{"compound": "monoclinic Sr5Ga6O14", "space_group": "P21/c, no. 14", "system": "Vac(O) center, site 4e at 0.1 0.18 0.84", "method": "HSE", "remark": "further charges may be stable", "transition level above valence band (+2/0) [eV]": 2.77, "transition level below conduction band (+2/0) [eV]": 1.99}
{"compound": "Rb5Te2Br2", "space_group": "Cmce", "method": "r2SCAN+rVV10", "electrons per atom (filled shells, Rb 4p)": 6.0, "band centre from the valence band top (filled shells, Rb 4p) [eV]": -11.71, "electrons per atom (filled shells, Te 5s)": 1.8, "band centre from the valence band top (filled shells, Te 5s) [eV]": -9.74, "electrons per atom (filled shells, Te 5p)": 5.1, "band centre from the valence band top (filled shells, Te 5p) [eV]": -1.32}
{"compound": "Ta2GaC MAX phase", "space_group": "P63/mmc, no. 194", "system": "at 600 K", "method": "r²SCAN", "remark": "metallic, and in good metals electrons carry most of the heat; by r2SCAN, their part is 38 W/(m K) at 300 K; the lattice part leaves out scattering by electrons, so may be too high", "lattice thermal conductivity (a) [W/(m K)]": 10, "lattice thermal conductivity (b) [W/(m K)]": 10, "lattice thermal conductivity (c) [W/(m K)]": 6.9}
{"compound": "orthorhombic BaZr4O9", "space_group": "Pmmn, no. 59", "method": "r²SCAN", "remark": "doubtful", "hole mass (harmonic mean over directions) [m_e]": 7.377}
{"compound": "CaAl2Sb2O7", "space_group": "R32", "method": "r2SCAN shifted to the HSE06 gap", "refractive index at long wavelengths": 1.86, "electronic permittivity": 3.46, "refractive index at 589 nm": 1.91, "birefringence at long wavelengths": 0.115, "birefringence at 589 nm": 0.134, "Abbe number": 25}
{"compound": "(210)-oriented inverse perovskite Ca3SnO surface", "system": "terminated by CaSn over Ca2O, from the bulk band edges", "method": "r²SCAN", "surface electron affinity [eV]": 2.96}
{"compound": "AgScP2Se6", "space_group": "P-31c", "system": "N on Se's site", "method": "r2SCAN+rVV10 with HSE06 band edges", "transition level above valence band (0/-1) [eV]": 0.14, "transition level below conduction band (0/-1) [eV]": 2.25}
{"compound": "MnTa2F12", "space_group": "P-1", "method": "r2SCAN + SOC", "magnetic anisotropy constant [MJ/m³]": 0.021, "magnetic anisotropy energy [meV per magnetic atom]": 0.026, "spin magnetisation [T]": 0.29}
{"compound": "orthorhombic KVOF3", "space_group": "Pnma, no. 62", "system": "at 300 K", "method": "r2SCAN+U", "median speed (heat carriers along the worst direction) [km/s]": 2.0, "median lifetime (heat carriers along the worst direction) [ps]": 4.8}
{"compound": "orthorhombic NbPdPt2", "space_group": "Pmmn, no. 59", "method": "r²SCAN", "colour CIELAB (L*)": 80, "colour CIELAB (a*)": -1, "colour CIELAB (b*)": 0.00, "colour CIELAB (C*)": 1}
{"compound": "Ruddlesden-Popper Ca3Ti2O7", "method": "r²SCAN", "remark": "signs depend on the cell's orientation", "piezoelectric stress coefficient (e15) [C/m²]": -0.05, "piezoelectric stress coefficient (e24) [C/m²]": 3.56, "piezoelectric stress coefficient (e31) [C/m²]": -0.21, "piezoelectric stress coefficient (e32) [C/m²]": 1.96, "piezoelectric stress coefficient (e33) [C/m²]": 4.41}
{"compound": "monoclinic AlInGaBSb2As2", "space_group": "Pm, no. 6", "method": "rev-vdW-DF2", "remark": "doubtful: it includes the strain energy of another functional's geometry", "formation energy [eV/atom]": 0.03}